With HSE06, we obtain for the Y-K pair (Y(Sn)–K(Sn)) in romarchite (SnO) an association energy (E_F at the VBM, > 0 is attractive) of 0.26 eV, an association energy (E_F at midgap, > 0 is attractive) of 0.26 eV, an association energy (E_F at the CBM, > 0 is attractive) of 0.26 eV and an association energy (neutral pair from neutral constituents, > 0 is attractive) of 0.88 eV. Calculations on Dy on Ba's site in cubic BaZrO3 (Pm-3m) (in the growth that favours it most) with r²SCAN with HSE06 band edges (remark: further charges may be stable) yield a defect formation energy of the +1 charge state for E_F at the valence band edge of -2.65 eV and a defect formation energy of the 0 charge state for E_F at the valence band edge of 2.04 eV. With PET-OMat-S+D3(BJ) (machine-learned potential), we obtain for HfSnPtSe6 (R3, No. 146) ((0001) plane strained biaxially by +2.4%, remaining dimensions unchanged) a frequency of the lowest Γ-point optical mode (negative values denote imaginary frequencies) of 41.62 cm^-1. With r²SCAN, we obtain for Ca2MgPt2In3 (Cm, No. 8) a N(E_F) of 0.44 per eV per atom.